compound  symmetry  theory  result
Ca$_{2}$Mn$_{2}$N$_{3}$  #12  r²SCAN  volume-normalized absorption cross section of a small nanosphere in water (400–700 nm) 17 μm²/μm³; volume-normalized absorption cross section of a small nanosphere in water (700–1350 nm) 7.0 μm²/μm³
AgTeCl  #12  r2SCAN+rVV10  electronic density of states N(E$_{F}$) with SO coupling 0.33 per eV per atom